First-principles data

DFT-r2SCAN gives hexagonal TlY2CsSe4 [P-6m2] (-1% uniaxial deformation along [0001]) a unit-cell parameter a of 4.213 Å, a length of lattice vector c of 15.95 Å, a D_calc of 5.626 g/cm³, a mean nearest-neighbour distance of 3.026 Å, a shortest Tl–X distance (X in the first shell) of 3.322 Å and a first-shell Tl bond distance (max.) of 3.322 Å.